First-principles data

| compound | space group | method | result |
|---|---|---|---|
| silver mercury gold sulfide AgHgAuS2 | C2/c, #15 | r2SCAN | maximum zone-center phonon frequency without the nonanalytic correction 366 cm^-1 |
| SrMg2Pt intermetallic | Cmcm, #63 | r2SCAN | maximum zone-center phonon frequency without the nonanalytic correction 272 cm^-1; min. optical phonon freq. 54 cm^-1; ν(Sr) for oscillation in unison with its own images 98 cm^-1 |
| KBO2 | R-3c | r2SCAN | maximum zone-center phonon frequency without the nonanalytic correction 1548 cm^-1; Raman scattering efficiency of the strongest peak in the 120–400 cm⁻¹ range 4.3 10⁻⁹ per cm and steradian; Raman efficiency summed over all non-longitudinal modes between 120 and 400 cm⁻¹ 12.7 10⁻⁹ per cm and steradian; area of the most intense Raman band in the 120–400 cm⁻¹ range as a percentage of the full-spectrum area 6 % |
| BaPd2As4 | I4/mmm | r2SCAN | maximum zone-center phonon frequency without the nonanalytic correction 261 cm^-1; min. optical phonon freq. 44 cm^-1; ν(Ba) for oscillation in unison with its own images 61 cm^-1 |
| tetragonal rhenium disilicide | - | r2SCAN | maximum zone-center phonon frequency without the nonanalytic correction 428 cm^-1; min. optical phonon freq. 245 cm^-1; r.m.s. frequency √⟨ω²⟩ of the vibrational modes 266 cm^-1 |
| ThGeO4 | I41/a | r2SCAN | maximum zone-center phonon frequency without the nonanalytic correction 774 cm^-1; phonon frequency ω of the strongest Raman-active mode with 700 < ω < 1400 cm⁻¹ 774 cm^-1; Raman scattering efficiency of the strongest peak in the 700–1400 cm⁻¹ range 92.6 10⁻⁹ per cm and steradian; Raman efficiency summed over all non-longitudinal modes between 700 and 1400 cm⁻¹ 92.6 10⁻⁹ per cm and steradian; area of the most intense Raman band in the 700–1400 cm⁻¹ range as a percentage of the full-spectrum area 20 % |
| ordered Cs0.5Rb0.5OCN | Pma2, #28 | r2SCAN | maximum zone-center phonon frequency without the nonanalytic correction 2207 cm^-1; Raman scattering efficiency of the strongest peak in the 120–400 cm⁻¹ range 67.6 10⁻⁹ per cm and steradian; Raman efficiency summed over all non-longitudinal modes between 120 and 400 cm⁻¹ 210.0 10⁻⁹ per cm and steradian; area of the most intense Raman band in the 120–400 cm⁻¹ range as a percentage of the full-spectrum area 15 % |
| cesium palladium selenide Cs2PdSe2 | Ibam, #72 | r2SCAN+rVV10 | maximum zone-center phonon frequency without the nonanalytic correction 183 cm^-1 |
| Ta2MoH2 | Imm2 | r2SCAN | maximum zone-center phonon frequency without the nonanalytic correction 1499 cm^-1; min. optical phonon freq. 119 cm^-1; ν(H) for oscillation in unison with its own images 1303 cm^-1 |
| sodium lithium phosphide NaLi2P2 | I4/mmm, #139 | r2SCAN | maximum zone-center phonon frequency without the nonanalytic correction 517 cm^-1; min. optical phonon freq. 159 cm^-1; r.m.s. frequency √⟨ω²⟩ of the vibrational modes 286 cm^-1 |
| sodium rhodium hydride Na2RhH5 | P4/mmm, #123 | r2SCAN | maximum zone-center phonon frequency without the nonanalytic correction 1913 cm^-1 |
| calcium arsenide CaAs3 | P-1, #2 | r2SCAN | maximum zone-center phonon frequency without the nonanalytic correction 257 cm^-1; min. optical phonon freq. 43 cm^-1; ν(Ca) for oscillation in unison with its own images 155 cm^-1 |
| BaCa2Bi2 intermetallic | Cmc2_1, #36 | r2SCAN+rVV10 | maximum zone-center phonon frequency without the nonanalytic correction 226 cm^-1; frequency of the most intense IR-active mode 133 cm^-1; IR intensity ratio I_max/ΣI 31 %; band strength A of the most intense infrared absorption 302 km/mol per formula unit; total IR intensity per unit volume 5.21 km/mol per Å³ |
| barium palladium phosphide BaPd2P4 | I4/mmm, #139 | r2SCAN | maximum zone-center phonon frequency without the nonanalytic correction 480 cm^-1; min. optical phonon freq. 75 cm^-1; ν(Ba) for oscillation in unison with its own images 82 cm^-1 |
| caesium hexafluorobismuthate | R-3, #148 | r2SCAN | maximum zone-center phonon frequency without the nonanalytic correction 551 cm^-1; phonon frequency ω of the strongest Raman-active mode with 120 < ω < 400 cm⁻¹ 229 cm^-1; Raman scattering efficiency of the strongest peak in the 120–400 cm⁻¹ range 49.7 10⁻⁹ per cm and steradian; Raman efficiency summed over all non-longitudinal modes between 120 and 400 cm⁻¹ 79.4 10⁻⁹ per cm and steradian; area of the most intense Raman band in the 120–400 cm⁻¹ range as a percentage of the full-spectrum area 17 % |
| aluminium triiodide | Pnma, #62 | r2SCAN+rVV10 | maximum zone-center phonon frequency without the nonanalytic correction 417 cm^-1; phonon frequency ω of the strongest Raman-active mode with 120 < ω < 400 cm⁻¹ 134 cm^-1; Raman scattering efficiency of the strongest peak in the 120–400 cm⁻¹ range 664.6 10⁻⁹ per cm and steradian; Raman efficiency summed over all non-longitudinal modes between 120 and 400 cm⁻¹ 758.6 10⁻⁹ per cm and steradian; area of the most intense Raman band in the 120–400 cm⁻¹ range as a percentage of the full-spectrum area 40 % |
| lithium nickel silicide Li2NiSi2 | I4_1/amd, #141 | r2SCAN | maximum zone-center phonon frequency without the nonanalytic correction 526 cm^-1; min. optical phonon freq. 147 cm^-1; r.m.s. frequency √⟨ω²⟩ of the vibrational modes 325 cm^-1 |
| potassium indium molybdenum oxide KInMo2O8 | R-3, #148 | r2SCAN | maximum zone-center phonon frequency without the nonanalytic correction 960 cm^-1; phonon frequency ω of the strongest Raman-active mode with 120 < ω < 400 cm⁻¹ 376 cm^-1; Raman scattering efficiency of the strongest peak in the 120–400 cm⁻¹ range 109.9 10⁻⁹ per cm and steradian; Raman efficiency summed over all non-longitudinal modes between 120 and 400 cm⁻¹ 372.0 10⁻⁹ per cm and steradian; area of the most intense Raman band in the 120–400 cm⁻¹ range as a percentage of the full-spectrum area 17 % |
| Li8SrAg intermetallic | R-3m, #166 | r2SCAN | maximum zone-center phonon frequency without the nonanalytic correction 350 cm^-1; min. optical phonon freq. 43 cm^-1; ν(Sr) for oscillation in unison with its own images 66 cm^-1 |
| xenon(II) chloride | P2/c, #13 | r2SCAN+D3 | maximum zone-center phonon frequency without the nonanalytic correction 496 cm^-1; position of the strongest Raman peak 495 cm^-1; scattering efficiency S of the strongest band at Raman shifts above 50 cm⁻¹ 2932.6 10⁻⁹ per cm and steradian; integrated intensity of the strongest Raman peak relative to the total above 50 cm⁻¹ (LO modes excluded) 57 %; total Raman scattering efficiency above 50 cm⁻¹ (excluding LO modes) 5120.9 10⁻⁹ per cm and steradian |
| Ba2 K1 N1 Po1 | P4/mmm, #123 | r2SCAN+rVV10 | maximum zone-center phonon frequency without the nonanalytic correction 237 cm^-1 |
| hexagonal strontium nickelate | P6_3/mmc, #194 | r2SCAN+U | maximum zone-center phonon frequency without the nonanalytic correction 679 cm^-1; position of the strongest Raman peak 660 cm^-1; scattering efficiency S of the strongest band at Raman shifts above 50 cm⁻¹ 2623.3 10⁻⁹ per cm and steradian; total Raman scattering efficiency above 50 cm⁻¹ (excluding LO modes) 4000.4 10⁻⁹ per cm and steradian; integrated intensity of the strongest Raman peak relative to the total above 50 cm⁻¹ (LO modes excluded) 66 % |
| rubidium platinum thallium selenide RbPtTl4Se2 | P4/mmm, #123 | r2SCAN+rVV10 | maximum zone-center phonon frequency without the nonanalytic correction 138 cm^-1; min. optical phonon freq. 26 cm^-1; ν(Rb) for oscillation in unison with its own images 44 cm^-1 |
| nickel monohydride | P6_3mc, #186 | r2SCAN | maximum zone-center phonon frequency without the nonanalytic correction 1291 cm^-1; min. optical phonon freq. 84 cm^-1; ν(H) for oscillation in unison with its own images 1173 cm^-1 |